We ran DFT-PBEsol on B2 PdCu (Pm-3m) and found that its cell volume (Z = 1) is 25.98 Å³ and its volume per atom is 12.99 Å³.

We ran SCAN on Ni2CuIn (#225) and found that its cell volume is 204.1 Å³ and its number of atoms in the cell is 16.